We ran r2SCAN on Ba2BiSbO6 (R-3) (+2% biaxial strain in the (0001) plane, other dimensions held) (remark: doubtful: two programs disagree under PBEsol) and found that its shortest center-to-vertex distance in the Ba coordination polyhedron is 2.824 Å and its distance from barium to the furthest atom in its first coordination sphere is 2.824 Å.